Simulation summary

## K2TlGaSn4 (space group Cc)
DFT-r2SCAN results
magnetic moment: 0.00 μB/formula unit

## CaY4Mg3Al4Hf4O24 (space group I-4)
DFT-r2SCAN results
magnetic moment: 0.00 μB/formula unit

## ZrTaPd6 (space group P63/mmc)
DFT-r2SCAN results
total magnetic moment: 0.00 μB per formula unit

## Ca3CdZnAs2S2 (space group P2/m)
r2SCAN+rVV10 results
magnetic moment per formula unit: 0.00 μB

## VTcOF5·4H2O (space group P21)
r2SCAN+U+rVV10 results
remark: the magnetic order is undecided
magnetic moment per formula unit: 1.0 μB

## α-beryllia
DFT-HSE06 results
total spin moment: 0.00 μB per formula unit

## K2HfO3 (space group Pnma)
DFT-PBEsol results
magnetic moment: 0.00 μB per formula unit

## KNa(N3)2 (space group P4/mcc)
DFT-PBEsol results
magnetic moment: 0.00 μB/formula unit

## RbSb (space group P212121)
DFT-HSE06 results
total magnetic moment per formula unit: 0.00 μB

## LaAg2In (space group Fm-3m)
DFT-r2SCAN results
magnetic moment per formula unit: 0.00 μB

## MnB4 (space group Immm)
v2-sregTM results
remark: other calculations of this phase find no net moment
total magnetic moment: 0.59 μB/formula unit

## Hf2MnFeIr2Al2 (space group P-4m2)
rVV10 results
net magnetic moment: 0.93 μB per formula unit

## La2Ni4CoSi3 (space group P-4m2)
MS1 results
remark: another spin order may be lower
total magnetic moment per formula unit: 2.07 μB

## Y6PtSn2 (space group P-62m)
DFT-r2SCAN results
magnetic moment: 3.13 μB/formula unit

## Mo3Mn3B8 (space group Pmm2)
DFT-r2SCAN results
net magnetic moment: 0.00 μB per formula unit

## NaHgNpBr6 (space group P312)
r2SCAN+U results
net magnetic moment: 0.00 μB/formula unit

## FeReO4 (space group P-1)
DFT-r2SCAN results
net magnetic moment: 0.00 μB per formula unit

## Li13Sb3Te2 (space group I4/mmm)
DFT-PBEsol results
net moment: 0.00 μB/formula unit

## Mg2Ag3 (space group P42/m)
DFT-r2SCAN results
magnetic moment per formula unit: 0.00 μB

## BaLa2PtO5 (space group P4/mbm)
DFT-r2SCAN results
total spin moment: 0.00 μB/formula unit

## B14C (space group P1)
SCAN results
magnetic moment per formula unit: 0.00 μB

## Tb4MgNi (space group F-43m)
DFT-r2SCAN results
remark: 4f moments left out
magnetic moment: 0.00 μB per formula unit

## PuIn2 (space group Cmmm)
MS1 results
remark: not the ground state
magnetic moment: 0.00 μB per formula unit

## magnesium metaniobate (space group R3)
r2SCAN+rVV10 results
magnetic moment: 0.00 μB per formula unit

## Ca2MgP2 (space group P21/c)
DFT-r2SCAN results
magnetic moment per formula unit: 0.00 μB

## Fe6Pt4NiPd (space group I4/mmm)
DFT-PBEsol results
remark: another spin order may be lower
net magnetic moment: 19.27 μB per formula unit

## Nd2GaTe (space group R-3m)
DFT-r2SCAN results
remark: 4f moments left out
magnetic moment per formula unit: 0.00 μB

## CeNiBN (space group P4/nmm)
DFT-r2SCAN results
remark: the magnetic order is undecided
total magnetic moment: 0.00 μB per formula unit

## Hf3CrSe8 (space group P-3m1)
r2SCAN+rVV10 results
remark: another spin order may be lower
total moment μ_tot: 2.65 μB per formula unit

## SrPbTi2O6 (space group Amm2)
r2SCAN+U results
net moment per formula unit: 0.00 μB

## MnIn4 (space group Im-3m)
TPSS results
net moment per formula unit: 0.00 μB

## Ba3Sc2N4 (space group C2/c)
DFT-r2SCAN results
magnetic moment: 0.00 μB per formula unit